Computed values

We ran DFT (r2SCAN) on langbeinite K2Mg2S3O12 and found that its m_e* is 0.53 m₀. We ran DFT (r2SCAN) on Pt4La3Ca3 (space group Amm2, No. 38) and found that its hyperbolic window width is 0.00 eV and its ⟨ε_2^inter⟩ (800–2500 nm) is 36. When interstitial oxygen (O_i) in SmCsSiS4 (space group P2_12_12_1, No. 19) is calculated with r2SCAN+rVV10 (remark: 4f moments left out), the change in cell volume induced by one extra oxygen atom is 13.7 Å^3 and the M_tot(host cell + one O atom) − M_tot(host cell) is 0.00 μB. We ran r2SCAN+U+rVV10 shifted to the HSE06 gap on MnK2GeCl6 (space group P-1, No. 2) and found that its refractive index for 589 nm light polarised at an angle of 35° to the a-axis is 1.96, its refractive index n at 32° from [010] (λ = 589 nm) is 1.96 and its refractive index (589 nm, 54° from c) is 1.99.